DFT results

Crystal; Space group; Case; Functional; Remark; Result
CoFeHfSc; P4mm; -; r²SCAN + SOC; -; local orbital moment on Co for spin quantisation along the a axis 0.041 μ_B
AlCoBe4; F-43m; nickel dopant on a cobalt site (Ni(Co)), 1 in every 8 substituted; r²SCAN+rVV10; -; "net spin magnetic moment per cell 0.997 μ_B; maximum atom-resolved spin moment 0.161 μ_B"
FeRh2; P-3m1; -; r²SCAN; -; "plasma energy 5.61 eV; RMS Fermi velocity 3.81 ×10⁵ m/s; ρ_0 × λ 6.82 ×10⁻¹⁶ Ω m²; smallest intraband plasma frequency 2.81 eV; maximum plasma frequency 6.58 eV; ρλ along the most favorable axis 5.23 ×10⁻¹⁶ Ω m²"
In2Ti6H; Fm-3m; -; r²SCAN; -; "real part of the dielectric constant at a wavelength of 633 nm -1.8; imaginary part of the dielectric constant at a wavelength of 633 nm 20"
SnRuSc2; P4/mmm; -; r²SCAN; -; "elastic stiffness constant C11 206 GPa; elastic stiffness constant C12 36.7 GPa; elastic stiffness constant C13 75.9 GPa; elastic stiffness constant C33 91.2 GPa; elastic stiffness constant C44 40.0 GPa; elastic stiffness constant C66 28.2 GPa"
RuMgSr2O6; C2/m; -; r²SCAN; -; "Sr 4d PDOS at E_F (states/eV/Sr atom) 0.063; Ru 4d PDOS at E_F (states/eV/Ru atom) 1.38; O 2p PDOS at E_F (states/eV/O atom) 0.35"
AgPO3 (silver metaphosphate); P21/c; -; r²SCAN; without LO-TO splitting; highest phonon wavenumber at q = 0 (without LO–TO splitting) 1229 cm-1
MgBa2B6O12; R-3; (01-15) face, top layer 2 O, then O, from the bulk band edges; r²SCAN; -; valence band maximum below the vacuum level 6.83 eV